Simulation summary

Within r²SCAN with spin–orbit coupling, p-type transport in Cu$_2$BeSnTe$_4$ [I$\bar{4}$, no. 82] (remark: The undoped crystal's own electrons and holes change the coefficient by 10 μV/K or more up to 10¹⁸ per cm³ at 300 K, up to 10¹⁹ at 600 K and up to 10²⁰ at 900 K, and the second set's often at heavier doping and lower temperature too. Those values, of which some even have their sign reversed, hang on the gap, and on giving electrons and holes the same relaxation time. r2SCAN usually makes a gap too narrow. HSE06 gives these bands a gap of 0.57 eV) is found to have a maximum power factor divided by relaxation time at 300 K of 5.2 ×10¹⁰ W/(m K² s), a maximum power factor divided by relaxation time at 600 K of 19 ×10¹⁰ W/(m K² s) and a maximum power factor divided by relaxation time at 900 K of 39 ×10¹⁰ W/(m K² s).
C1b MnNiSb was studied in DFT (r2SCAN), where its imaginary part of the interband dielectric function at 0.5 eV equals 22, its imaginary part of the interband dielectric function at 0.75 eV equals 8.0, its imaginary part of the interband dielectric function at 1 eV equals 3.0, its imaginary part of the interband dielectric function at 1.25 eV equals 1.8, its imaginary part of the interband dielectric function at 1.5 eV equals 4.5 and its imaginary part of the interband dielectric function at 2 eV equals 9.6.